{"compound": "ScSb₃Se₆", "space_group": "No. 160", "method": "PET-OMat-S+D3(BJ) (machine-learned potential)", "bulk modulus [GPa]": 36}
{"compound": "CdGeIn4O8", "space_group": "R3m", "method": "DFT (r2SCAN)", "formation energy [eV/atom]": -1.58}
{"compound": "CBBF (CsBe₂(BO₃)F₂)", "space_group": "No. 155", "method": "DFT (r2SCAN)", "hole mass (in the ab plane) [m_e]": 2.5}
{"compound": "Mg-Hf-Zr compound MgHf₂Zr", "space_group": "No. 99", "method": "DFT (r2SCAN)", "quadrupole coupling size (Zr) [MHz]": 2.39, "highest NQR line (Zr) [MHz]": 0.717}
{"compound": "Mo-Ru-Ir-Zn compound Mo₁₀Ru₁₅Ir₁₄Zn₂₁", "space_group": "No. 12", "method": "DFT (r2SCAN)", "magnetic moment [μB/atom]": 0.00}
{"compound": "rutile IrO₂ (110) on top of stannite Cu₂CdSnTe₄ (001)", "method": "r2SCAN+rVV10", "remark": "this method failed a lab check: work of separation", "work of separation [J/m²]": 0.970}
{"compound": "Mg-Ir-Pd compound Mg₄IrPd", "space_group": "No. 97", "method": "revTPSS", "volume [Å³/atom]": 18.6}
{"compound": "Pd-Zn compound Pd₃Zn₅", "space_group": "No. 65", "system": "(2 2 1) face, PdZn termination above PdZn₃", "method": "DFT (r2SCAN)", "surface energy [J/m2]": 1.19}
{"compound": "melt-quenched amorphous Al₁₇.₄Ge₁₄.₅Zr₄.₃O₆₃.₈", "method": "r2SCAN+rVV10", "remark": "a learned potential made the glass", "density [g/cm³]": 4.124, "Young's modulus [GPa]": 123.217, "mean coordination of the cations": 4.845, "mean bond length [Å]": 1.863, "formation energy [eV/atom]": -2.626}
{"compound": "InSbI₄", "space_group": "No. 12", "method": "r2SCAN+rVV10", "hole mass (at 19° from c) [m_e]": 0.42, "hole mass (at 19° from the normal to the bc plane) [m_e]": 1.9, "hole mass (along b) [m_e]": 2.1}
{"compound": "β′-TaRu (110) on top of rhombohedral RbLaO₂ (101̄4)", "method": "r2SCAN+rVV10 with HSE06 band edges", "remark": "this method failed a lab check: a barrier's change between two metals on one substrate", "electron barrier [eV]": 0.92, "hole barrier [eV]": 3.82}
{"compound": "SrZnOSe", "space_group": "P63mc", "method": "DFT (r2SCAN)", "formation energy [eV/atom]": -2.01}